RbNa$_2$Nb$_3$O$_9$ (space group Pmc2$_1$, no. 26) by r2SCAN+rVV10 → calculated band gap 2.57 eV
AlBP$_2$ (space group R3m, no. 160), -1% uniaxial strain along [11-20] by HSE06 hybrid DFT → calculated band gap 1.01 eV
SrCd2I6 (space group P-3m1) by HSE06 hybrid DFT → calculated band gap 3.44 eV
CsMoCl4 (space group C2/m) by r2SCAN+U+rVV10 → calculated band gap 2.26 eV